Calculated properties

Compound, Space group, Case, Theory, Result
zuktamrurite (FeP2), -, "O_P defect, in the growth limit that most favours this defect", r²SCAN with HSE06 band edges, defect formation energy at mid-gap 2.61 eV
SrCaPd2, Amm2, -, r2SCAN, elastic constant C44 21.5 GPa; elastic constant C55 28.5 GPa; elastic constant C66 26.9 GPa